Simulation summary

[DFT-r2SCAN] AsIO5 in Cc: unit cell volume = 425.6 Å³, number of formula units Z = 4, volume per atom = 15.20 Å³
[BEEF-vdW] Tl2Hg3Se4 in C2/c: unit cell volume = 1201 Å³, number of atoms in the cell = 36, volume per atom = 33.35 Å³
[DFT-PBE] high quartz (SiO2): unit cell volume (9 atoms) = 126.2 Å³
[DFT-r2SCAN] CaMo5O8 in P21/c: unit cell volume = 642.3 Å³, number of formula units Z = 4
[WC] Ba4In3Ga3Si2 in Imm2: unit cell volume = 715.9 Å³, number of atoms in the cell = 24
[DFT-PBEsol] GaAl3As2P2 in Pm: unit cell volume = 172.7 Å³, number of formula units Z = 1
[SevenNet-l3i5 (machine-learned potential)] Ta2WCo5Ni4 in Pmm2: unit cell volume (Z = 1) = 145.0 Å³, volume per atom = 12.08 Å³
[DFT-r2SCAN] Al6As5Sb in P3m1 (remark: doubtful: two programs disagree under PBEsol): unit cell volume = 287.0 Å³, number of atoms in the cell = 12
[DFT-PBE] MgSnN2 in P3m1: unit cell volume = 57.87 Å³, number of atoms in the cell = 4
[DFT-PBE] Nb4AlTe8 in F-43m: unit cell volume = 1420 Å³, number of atoms in the cell = 52, volume per atom = 27.31 Å³
[SOGGA11] SrPdGa4 in Cmcm: unit cell volume = 503.2 Å³, number of formula units Z = 4
[DFT-r2SCAN] Ba2MnZn2As2O2 in I4/mmm: unit cell volume = 347.5 Å³, number of atoms in the cell = 18
[DFT-r2SCAN] SrLaRu in Cmcm: unit cell volume (12 atoms) = 387.0 Å³
[r²SCAN+rVV10] Na2Pb3USe6 in C2/m: unit cell volume (Z = 2) = 659.8 Å³
[DFT-r2SCAN] rock-salt YN in Fm-3m: unit cell volume (8 atoms) = 117.4 Å³, volume per atom = 14.67 Å³
[optB86b-vdW] PbB4O7 in Pmn21: unit cell volume = 207.1 Å³, number of formula units Z = 2
[DFT-r2SCAN] TiGa3O6 in R3: unit cell volume (hexagonal axes) = 300.4 Å³, number of formula units Z = 3
[DFT-PBEsol] Zr3Zn in Pm-3n: unit cell volume (8 atoms) = 159.1 Å³, volume per atom = 19.88 Å³
[DFT-PBEsol] CsICl2 in R-3m: unit cell volume (hexagonal axes, Z = 3) = 409.9 Å³
[PET-OMat-S (machine-learned potential)] cubic PbTiO3 in Pm-3m: unit cell volume (Z = 1) = 62.61 Å³
[rVV10] 2H-SnS2 in P-3m1: unit cell volume = 70.76 Å³, number of formula units Z = 1, volume per atom = 23.59 Å³
[r²SCAN+rVV10] Sr2N in P-3m1: unit cell volume (Z = 1) = 88.08 Å³, volume per atom = 29.36 Å³
[WC] AuCuIn2Te4 in I-42m: unit cell volume = 495.1 Å³, number of atoms in the cell = 16, volume per atom = 30.94 Å³
[DFT-r2SCAN] TiFeGa2 in P4/mmm: unit cell volume = 57.36 Å³, number of formula units Z = 1
[DFT-r2SCAN] TiRu5Al4 in P4/mmm: unit cell volume (Z = 1) = 135.1 Å³, volume per atom = 13.51 Å³
[PET-OMAD-S (machine-learned potential)] SrMgAu2Zn2 in P-3m1: unit cell volume (6 atoms) = 123.0 Å³, volume per atom = 20.50 Å³
[DFT-r2SCAN] Al2AsP in P-4m2: unit cell volume = 86.72 Å³, number of formula units Z = 1
[MEAM (force field)] CoPt4 in I4/m: unit cell volume (Z = 2) = 144.9 Å³, volume per atom = 14.49 Å³
[DFT-r2SCAN] PaMg2 in R-3m: unit cell volume (hexagonal axes) = 439.2 Å³, number of atoms in the cell = 18
[PET-OMat-S (machine-learned potential)] RhPt in I41/amd: unit cell volume = 118.3 Å³, number of atoms in the cell = 8, volume per atom = 14.79 Å³
[SevenNet-l3i5 (machine-learned potential)] TaO2 in P21/c: unit cell volume (Z = 4) = 142.8 Å³, volume per atom = 11.90 Å³
[optB88-vdW] SrCd2As2 in P-3m1: unit cell volume (5 atoms) = 131.3 Å³, volume per atom = 26.27 Å³